| Compound | Space group | Method | Cell volume (hexagonal axes) [Å³] | Number of formula units Z | Volume per atom [Å³] |
|---|---|---|---|---|---|
| rhombohedral AuPd₂Ca₄ | R-3m, No. 166 | PBEsol | 515.9 | 3 | 24.57 |